{"formula": "Y5Te8", "sg": "C2/m", "xc": "r2SCAN+rVV10", "bulk resistivity times mean free path along the axis where the product is largest [×10⁻¹⁶ Ω m²]": 94.7}
{"formula": "MnLiNa2As2", "sg": "No. 72", "xc": "DFT (r2SCAN)", "bulk resistivity times mean free path along the axis where the product is largest [×10⁻¹⁶ Ω m²]": 87.1, "charge-current spin polarization Pj [%]": 100}
{"formula": "Zr6CS3", "sg": "P21/c", "xc": "DFT (r2SCAN)", "bulk resistivity times mean free path along the axis where the product is largest [×10⁻¹⁶ Ω m²]": 34.0}
{"formula": "PtBaSb", "sg": "No. 187", "xc": "r2SCAN+rVV10", "bulk resistivity times mean free path along the axis where the product is largest [×10⁻¹⁶ Ω m²]": 61.0}
{"formula": "Ga8NiLa2", "sg": "No. 123", "xc": "DFT (r2SCAN)", "bulk resistivity times mean free path along the axis where the product is largest [×10⁻¹⁶ Ω m²]": 31.7}
{"formula": "Ir3Ni7", "sg": "No. 12", "xc": "DFT (r2SCAN)", "bulk resistivity times mean free path along the axis where the product is largest [×10⁻¹⁶ Ω m²]": 12.0, "charge-current spin polarization Pj [%]": 17}
{"formula": "Al5Ir2Ba", "sg": "No. 71", "xc": "DFT (r2SCAN)", "bulk resistivity times mean free path along the axis where the product is largest [×10⁻¹⁶ Ω m²]": 31.5}
{"formula": "Pt5Co", "sg": "No. 123", "xc": "DFT (r2SCAN)", "bulk resistivity times mean free path along the axis where the product is largest [×10⁻¹⁶ Ω m²]": 10.2, "charge-current spin polarization Pj [%]": 14}
{"formula": "Au4Sr2GeSb3", "sg": "No. 115", "xc": "r2SCAN+rVV10", "bulk resistivity times mean free path along the axis where the product is largest [×10⁻¹⁶ Ω m²]": 32.0}
{"formula": "Sn2CuTa", "sg": "No. 129", "xc": "DFT (r2SCAN)", "bulk resistivity times mean free path along the axis where the product is largest [×10⁻¹⁶ Ω m²]": 83.9}
{"formula": "RuFe3Nb2", "sg": "No. 166", "xc": "DFT (r2SCAN)", "bulk resistivity times mean free path along the axis where the product is largest [×10⁻¹⁶ Ω m²]": 25.7}
{"formula": "InFe8Nb3", "sg": "No. 156", "xc": "DFT (r2SCAN)", "bulk resistivity times mean free path along the axis where the product is largest [×10⁻¹⁶ Ω m²]": 23.7, "charge-current spin polarization Pj [%]": -10}
{"formula": "Au2PtIrLa4", "sg": "No. 10", "xc": "DFT (r2SCAN)", "bulk resistivity times mean free path along the axis where the product is largest [×10⁻¹⁶ Ω m²]": 22.4}
{"formula": "Cu6ZrSi2", "sg": "No. 123", "xc": "DFT (r2SCAN)", "bulk resistivity times mean free path along the axis where the product is largest [×10⁻¹⁶ Ω m²]": 13.5}
{"formula": "Al6Cu4La", "sg": "No. 187", "xc": "DFT (r2SCAN)", "bulk resistivity times mean free path along the axis where the product is largest [×10⁻¹⁶ Ω m²]": 24.6}
{"formula": "Ga3Fe4Ti", "sg": "No. 47", "xc": "DFT (r2SCAN)", "bulk resistivity times mean free path along the axis where the product is largest [×10⁻¹⁶ Ω m²]": 19.2, "charge-current spin polarization Pj [%]": 56}
{"formula": "PtNiHf", "sg": "No. 129", "xc": "DFT (r2SCAN)", "bulk resistivity times mean free path along the axis where the product is largest [×10⁻¹⁶ Ω m²]": 30.0}
{"formula": "GaIr4La", "sg": "No. 191", "xc": "DFT (r2SCAN)", "bulk resistivity times mean free path along the axis where the product is largest [×10⁻¹⁶ Ω m²]": 19.1}
{"formula": "AlBe4Np2Si3", "sg": "No. 115", "xc": "DFT (r2SCAN)", "bulk resistivity times mean free path along the axis where the product is largest [×10⁻¹⁶ Ω m²]": 37.8, "charge-current spin polarization Pj [%]": -19}
{"formula": "Cu3Pt2Ti4", "sg": "No. 164", "xc": "DFT (r2SCAN)", "bulk resistivity times mean free path along the axis where the product is largest [×10⁻¹⁶ Ω m²]": 26.9}
{"formula": "Sr2MgPd3Ga4", "sg": "P-4m2", "xc": "DFT (r2SCAN)", "bulk resistivity times mean free path along the axis where the product is largest [×10⁻¹⁶ Ω m²]": 21.4}
{"formula": "ReHg3F6", "sg": "No. 12", "xc": "r2SCAN+rVV10", "bulk resistivity times mean free path along the axis where the product is largest [×10⁻¹⁶ Ω m²]": 845, "charge-current spin polarization Pj [%]": -44}
{"formula": "Cu5Pt6Si", "sg": "No. 71", "xc": "DFT (r2SCAN)", "bulk resistivity times mean free path along the axis where the product is largest [×10⁻¹⁶ Ω m²]": 12.3}
{"formula": "ZrY4As5", "sg": "No. 87", "xc": "DFT (r2SCAN)", "bulk resistivity times mean free path along the axis where the product is largest [×10⁻¹⁶ Ω m²]": 33.3}
{"formula": "AlTaHf2", "sg": "No. 123", "xc": "DFT (r2SCAN)", "bulk resistivity times mean free path along the axis where the product is largest [×10⁻¹⁶ Ω m²]": 15.3}
{"formula": "RhPd4Au", "sg": "C2/m", "xc": "DFT (r2SCAN)", "bulk resistivity times mean free path along the axis where the product is largest [×10⁻¹⁶ Ω m²]": 12.2, "charge-current spin polarization Pj [%]": 25}
{"formula": "Sn4InPd3Ba2", "sg": "No. 115", "xc": "DFT (r2SCAN)", "bulk resistivity times mean free path along the axis where the product is largest [×10⁻¹⁶ Ω m²]": 35.5}
{"formula": "Co12DyB6", "sg": "No. 166", "xc": "DFT (r2SCAN)", "bulk resistivity times mean free path along the axis where the product is largest [×10⁻¹⁶ Ω m²]": 17.3, "charge-current spin polarization Pj [%]": 54}
{"formula": "Zn2Pd3Zr3", "sg": "No. 193", "xc": "DFT (r2SCAN)", "bulk resistivity times mean free path along the axis where the product is largest [×10⁻¹⁶ Ω m²]": 18.4}
{"formula": "TiAs2", "sg": "Pnma", "xc": "DFT (r2SCAN)", "bulk resistivity times mean free path along the axis where the product is largest [×10⁻¹⁶ Ω m²]": 102}
{"formula": "Y2NiCuC", "sg": "P4/mmm", "xc": "DFT (r2SCAN)", "bulk resistivity times mean free path along the axis where the product is largest [×10⁻¹⁶ Ω m²]": 16.6}
{"formula": "Ga3PdZr2", "sg": "No. 194", "xc": "DFT (r2SCAN)", "bulk resistivity times mean free path along the axis where the product is largest [×10⁻¹⁶ Ω m²]": 26.1, "charge-current spin polarization Pj [%]": -17}